Computed values

r2SCAN meta-GGA gives Na3ScCr2S6 [C2/m] an atomic volume of 19 Å³ per atom.
r2SCAN+SOC predicts that ordered Cu2Br0.5Cl2.5 [Pmmn] has a magnetization due to electron spin of 0.11 T.
DFT (PBEsol) predicts that SrCoO6Br [P312] ([0001] axis strained uniaxially by -0.5%) has a ΔE vs. the undeformed cell of 0.122 meV per atom and a uniaxial stress (tension positive) of -0.625 GPa.
r2SCAN+rVV10 shifted to the HSE06 gap gives C7H8AgN3O4 [P-1] a n(589 nm) at 36° from the a axis of 1.70, an index of refraction at 589 nm along a principal axis tilted 35° from b of 1.83 and a RI at 589 nm (43° from the c axis) of 2.02.
PET-OMAD-S (machine-learned potential) predicts that MoPt5Cu4 [P4/mmm] has a C44 of 102.5 GPa, a ν_VRH of 0.337, a speed of sound (longitudinal, polycrystalline) of 4.401 km s⁻¹, a transverse elastic wave velocity in the polycrystal of 2.185 km s⁻¹ and a Debye characteristic temperature from elastic data of 306.2 K.
r2SCAN meta-GGA predicts that the (1 1 2) surface of tetragonal pentatantalum trisilicide has an E_vac − EF of 3.9 eV.
r2SCAN meta-GGA predicts that Nb7Mn6 [R-3m] has a theoretical Eg of 0.0 eV.
r2SCAN meta-GGA gives NaUO3 [Pnma] a shear elastic modulus of 58 GPa and a Young modulus of 144 GPa.